Simulation summary

With HSE06 + SOC, we obtain for ordered Sn0.8Ge0.2Te (I4) an intrinsic charge-carrier density (ni, 300 K) of 7.4e+15 per cm³, an intrinsic charge-carrier density (ni, 600 K) of 8.1e+17 per cm³ and an intrinsic charge-carrier density (ni, 900 K) of 6.3e+18 per cm³.

With HSE06 + SOC, we obtain for Ag2CdSiSe2S2 (C2) an intrinsic charge-carrier density (ni, 900 K) of 1.1e+15 per cm³.

With HSE06 + SOC, we obtain for CdSe (cadmium selenide) (P6_3mc) an intrinsic charge-carrier density (ni, 900 K) of 3.1e+15 per cm³.

Calculations on AgHg2GaS4 (I-42m) with r²SCAN + SOC (remark: The undoped crystal's own electrons and holes change the coefficient by 10 μV/K or more up to 10¹⁸ per cm³ at 600 K and up to 10¹⁹ at 900 K, and the second set's often at heavier doping and lower temperature too. Those values, of which some even have their sign reversed, hang on the gap, and on giving electrons and holes the same relaxation time. r2SCAN usually makes a gap too narrow. HSE06 gives these bands a gap of 1.20 eV) yield an intrinsic charge-carrier density (ni, 300 K) of 3.4e+14 per cm³, an intrinsic charge-carrier density (ni, 600 K) of 1.8e+17 per cm³ and an intrinsic charge-carrier density (ni, 900 K) of 1.9e+18 per cm³.

With r²SCAN + SOC, we obtain for SrCaZnSbP (Cmc21) (remark: The undoped crystal's own electrons and holes change the coefficient by 10 μV/K or more up to 10¹⁸ per cm³ at 600 K and up to 10¹⁹ at 900 K, and the second set's often at heavier doping and lower temperature too. Those values hang on the gap, and on giving electrons and holes the same relaxation time. r2SCAN usually makes a gap too narrow. HSE06 gives these bands a gap of 0.61 eV) an intrinsic charge-carrier density (ni, 300 K) of 1.9e+16 per cm³, an intrinsic charge-carrier density (ni, 600 K) of 1.3e+18 per cm³ and an intrinsic charge-carrier density (ni, 900 K) of 6.9e+18 per cm³.

Calculations on K2AuP (Cmcm) with HSE06 + SOC yield an intrinsic charge-carrier density (ni, 900 K) of 2.3e+16 per cm³.

Calculations on Ta2PtSe7 (C2/m) with HSE06 + SOC yield an intrinsic charge-carrier density (ni, 300 K) of 2.1e+20 per cm³, an intrinsic charge-carrier density (ni, 600 K) of 2.2e+20 per cm³ and an intrinsic charge-carrier density (ni, 900 K) of 2.5e+20 per cm³.

With HSE06 + SOC, we obtain for Ga2Te2Se (Cc) an intrinsic charge-carrier density (ni, 900 K) of 1.4e+15 per cm³.